Calculated properties

calcite-type VBO3 (start: r²SCAN) was studied in G0W0 from r2SCAN, where its splitting of the conduction edge between the spins by G0W0 from r2SCAN equals 1.33 eV and its splitting of the valence edge between the spins by G0W0 from r2SCAN equals 2.98 eV.